KNa3Ga4Te6 (space group C2/m) | r2SCAN+rVV10 | volume per atom: 30.6 A^3/atom
ZrHfSeS₅ (space group #6) | r2SCAN and r2SCAN+rVV10 | largest linear electro-optic coefficient: 7.16 pm/V | maximum n³r: 172 pm/V | maximum electro-optic figure of merit n³r/ε (ε along the field): 16.7 pm/V
PdNiNb (space group #47), 1 + 1 superlattice | MS-PBEl | calculated bandgap energy: 0.00 eV
SrEuO₂H₂Br₂ (space group #8) | r²SCAN | m(Eu): 6.73 μB
anatase titanium dioxide, substitutional yttrium on the titanium site (Y_Ti) | r²SCAN | (0/−) defect level above the top of the valence band: 0.26 eV
Sn₂SrBaN₄ (space group #82), -1% uniaxial strain along [110] | HSE06 | calculated bandgap energy: 2.29 eV
Ag5Au4 (space group I4/mmm) | r²SCAN | elastic modulus c11: 172 GPa | elastic modulus c12: 88.9 GPa | elastic modulus c13: 114 GPa | elastic modulus c33: 145 GPa | elastic modulus c44: 39.3 GPa | elastic modulus c66: 15.7 GPa
Cr₂NaCs₃Br₉ (space group #164) | HSE06 | calculated direct gap Eg^dir: 0.40 eV